DFT results

Hf6Ni16Ge7 (Fm-3m); r²SCAN; unit cell volume: 1520 Å³; number of atoms in the cell: 116; volume per atom: 13.10 Å³
Sc4Rh7Sb6 (scandium rhodium antimonide) (Im-3m, cubic); r²SCAN; unit-cell volume: 623.9 Å³; number of atoms in the cell: 34
BaSrSnGe (barium strontium tin germanide) (Amm2, orthorhombic); r²SCAN; cell volume: 274.7 Å³; number of formula units Z: 2
Sr-Mg-Ag-Bi compound Sr9Mg4AgBi9 (Pmc21, orthorhombic); r²SCAN+rVV10; unit cell volume (46 atoms): 1554 Å³
TiIrNi2Ge2 (P4mm); r²SCAN; unit cell volume (Z = 1): 81.11 Å³
Mg-Zn-Ga compound MgZn6Ga6 (P6/mmm, hexagonal); r²SCAN; unit cell volume (Z = 1): 215.4 Å³
Ge3C2 (I-4m2); GFN1-xTB (tight binding); unit cell volume (Z = 4): 317.2 Å³
B2Ga2Al3P7 (R3m, rhombohedral); PET-OMat-S (machine-learned potential); conventional cell volume (hexagonal axes, 42 atoms): 765.2 Å³; volume per atom: 18.22 Å³
Be2Zn3SiP2Se4 (Cm, monoclinic); r²SCAN; unit cell volume: 472.8 Å³; number of formula units Z: 2; volume per atom: 19.70 Å³
SiSn (I-4m2, tetragonal); GFN1-xTB (tight binding); unit cell volume (4 atoms): 75.62 Å³; volume per atom: 18.91 Å³
Heusler AlHfNi2; BEEF-vdW; volume of the conventional unit cell (16 atoms): 228.0 Å³; volume per atom: 14.25 Å³
La-Pd-Bi compound LaPdBi (F-43m, cubic); MS-B86bl; unit-cell volume: 328.0 Å³; number of formula units Z: 4